Q: What does r²SCAN+U shifted to the HSE06 gap give for Cl6KTl2U (C2/m, No. 12)?
A: The calculated onset above band gap is 0.82 eV, the onset of direct absorption at 10 per μm is 5.74 eV, the direct absorption at 589 nm is 0.030 per μm and the efficiency of an ideal solar cell 0.5 μm thick by direct absorption is 7.0 %.

Q: What does r2SCAN give for the (10-2) face of N20TaTi8W11 (Pm, No. 6)?
A: The surface energy is 2.72 J/m².